First-principles data

HSE predicts that a lithium dopant on a magnesium site (LiMg) in rhombohedral MgCd4S5 [R3m] (remark: further charges may be stable) has a transition level above valence band (+1/-1) of 0.45 eV and a transition level below conduction band (+1/-1) of 1.94 eV.

r²SCAN with HSE06 band edges predicts that a magnesium dopant on an aluminum site (MgAl) in monoclinic SrAl4O7 [C2/c] (site 8f at 0.12 0.44 0.77) has a transition level above valence band (0/-1) of 1.27 eV and a transition level below conduction band (0/-1) of 4.28 eV.

HSE predicts that Ge vacancy in BeGeN2 [Pna21] (remark: further charges may be stable) has a transition level above valence band (+1/0) of 1.79 eV, a transition level below conduction band (+1/0) of 3.24 eV, a transition level above valence band (0/-1) of 2.23 eV, a transition level below conduction band (0/-1) of 2.79 eV, a transition level above valence band (-1/-2) of 2.50 eV and a transition level below conduction band (-1/-2) of 2.53 eV.

HSE predicts that a sulfur dopant on an arsenic site (SAs) in monoclinic Hf2RhIrAs2 [Pm] (site 1b at 0.12 0.5 0.88) has a transition level above valence band (+1/0) of 0.56 eV and a transition level below conduction band (+1/0) of 0.00 eV.

r²SCAN+rVV10 with HSE06 band edges gives a missing yttrium atom (VY) in orthorhombic CsYCdSe3 [Cmcm] (remark: further charges may be stable) a transition level above valence band (+1/-1) of 0.77 eV, a transition level below conduction band (+1/-1) of 2.37 eV, a transition level above valence band (-2/-3) of 1.55 eV and a transition level below conduction band (-2/-3) of 1.59 eV.

HSE gives interstitial H in Hf2(CN2)N2 [P-3m1] a transition level above valence band (+1/-1) of 2.23 eV and a transition level below conduction band (+1/-1) of 1.31 eV.

r²SCAN with HSE06 band edges predicts that O vacancy in BaBi2B4O10 [P21/c] (site 4e at 0.44 0.12 0.41) (remark: further charges may be stable) has a transition level above valence band (+2/+1) of 2.63 eV, a transition level below conduction band (+2/+1) of 2.07 eV, a transition level above valence band (+1/0) of 2.80 eV and a transition level below conduction band (+1/0) of 1.90 eV.

HSE predicts that interstitial hydrogen (H_i) in orthorhombic PtSnTe [Pca2_1] has a transition level above valence band (+1/0) of 0.17 eV and a transition level below conduction band (+1/0) of 0.00 eV.

HSE predicts that a molybdenum dopant on a niobium site (MoNb) in orthorhombic Nb2O2(SO4)3 [Pna2_1] (site 4a at 0.06 0.12 0) has a transition level above valence band (+1/0) of 1.88 eV, a transition level below conduction band (+1/0) of 2.87 eV, a transition level above valence band (0/-1) of 4.42 eV and a transition level below conduction band (0/-1) of 0.33 eV.

DD-RSH-CAM gives a nitrogen dopant on an oxygen site (NO) in monoclinic YScO2Se [P2_1/m] (site 2e at 0.97 0.25 0.1) a transition level above valence band (+1/-1) of 0.90 eV and a transition level below conduction band (+1/-1) of 2.93 eV.

DD-RSH-CAM predicts that interstitial hydrogen (H_i) in trigonal Sc2CF2 [P-3m1] has a transition level above valence band (+1/-1) of 1.86 eV and a transition level below conduction band (+1/-1) of 0.35 eV.

r²SCAN with HSE06 band edges predicts that a sulfur dopant on a chlorine site (SCl) in monoclinic Tm4O4(BO3)Cl [P2_1/c] (remark: 4f levels left out) has a transition level above valence band (+3/+1) of 0.99 eV, a transition level below conduction band (+3/+1) of 5.54 eV, a transition level above valence band (+1/0) of 1.69 eV, a transition level below conduction band (+1/0) of 4.85 eV, a transition level above valence band (0/-1) of 2.09 eV and a transition level below conduction band (0/-1) of 4.44 eV.

HSE gives a germanium dopant on an arsenic site (GeAs) in tetragonal ZnAs2 [P4_32_12] (site 8b at 0.17 0.69 0.45) a transition level above valence band (+1/0) of 0.10 eV, a transition level below conduction band (+1/0) of 1.63 eV, a transition level above valence band (0/-1) of 0.52 eV and a transition level below conduction band (0/-1) of 1.21 eV.

r²SCAN with HSE06 band edges predicts that Zr on Y's site in NaYRuH6 [F-43m] has a transition level above valence band (+1/0) of 3.61 eV and a transition level below conduction band (+1/0) of 0.33 eV.

DD-RSH-CAM predicts that a missing niobium atom (VNb) in trigonal Ba3ZnNb2O9 [P-3m1] has a transition level above valence band (0/-1) of 2.58 eV, a transition level below conduction band (0/-1) of 2.79 eV, a transition level above valence band (-1/-5) of 3.04 eV and a transition level below conduction band (-1/-5) of 2.32 eV.

r²SCAN with HSE06 band edges gives an yttrium dopant on a barium site (YBa) in orthorhombic Ba2CaF6 [Immm] a transition level above valence band (+1/0) of 7.83 eV, a transition level below conduction band (+1/0) of 0.83 eV, a transition level above valence band (0/-1) of 8.00 eV, a transition level below conduction band (0/-1) of 0.66 eV, a transition level above valence band (-1/-2) of 8.26 eV and a transition level below conduction band (-1/-2) of 0.40 eV.